Simulation summary

We ran DFT-PBE on Si3(BO3)4 (P-43m) and found that its conventional cell volume (19 atoms) is 354.5 Å³.
We ran DFT-PBEsol on BaSrHfS4 (Cmmm) and found that its conventional cell volume is 724.6 Å³ and its number of atoms in the cell is 28.
When PbGeS2 (Pmc21) is calculated with HSE06+D3, the conventional cell volume (Z = 2) is 177.0 Å³ and the volume per atom is 22.12 Å³.
We ran DFT (r2SCAN) on TaIr3O8 (R-3) and found that its conventional cell volume (hexagonal axes) is 358.9 Å³ and its number of atoms in the cell is 36.
We ran DFT-PBE on Cd2AgAl (F-43m) and found that its conventional cell volume (16 atoms) is 323.5 Å³ and its volume per atom is 20.22 Å³.
When NaCl-type lanthanum monosulphide is calculated with rev-vdW-DF2, the conventional cell volume is 200.1 Å³, the number of formula units Z is 4 and the volume per atom is 25.01 Å³.
When 9R-zinc monosulfide is calculated with DFT (LDA), the conventional cell volume (hexagonal axes) is 336.8 Å³, the number of formula units Z is 9 and the volume per atom is 18.71 Å³.
When LaNiIrAs2 (P4/nmm) is calculated with DFT (r2SCAN), the conventional cell volume is 175.7 Å³ and the number of atoms in the cell is 10.
We ran DFT (r2SCAN) on RhPd4Pt4 (I4/mmm) and found that its conventional cell volume is 270.4 Å³ and its number of atoms in the cell is 18.
We ran DFT-PBE on Li2TaOsO6 (R3) and found that its conventional cell volume (hexagonal axes, 30 atoms) is 317.8 Å³ and its volume per atom is 10.59 Å³.
We ran DFT-PBEsol on Ti4NiRh (P4/mmm) and found that its conventional cell volume is 86.93 Å³ and its number of formula units Z is 1.
We ran DFT (r2SCAN) on Y2ReFe3 (P63/mmc) and found that its conventional cell volume (12 atoms) is 207.6 Å³.
We ran r²SCAN+SOC on SrPdSb (P63/mmc) and found that its conventional cell volume is 164.1 Å³ and its number of formula units Z is 2.
When Hf4TiC5 (I4/m) is calculated with DFT (r2SCAN), the conventional cell volume (20 atoms) is 241.2 Å³.
We ran MACE-MPA-0+D3(BJ) (machine-learned potential) on 3C-germanium carbide and found that its conventional cell volume (Z = 4) is 96.96 Å³.
When 2H-SiGe is calculated with DFT-PBE, the conventional cell volume is 88.29 Å³ and the number of formula units Z is 2.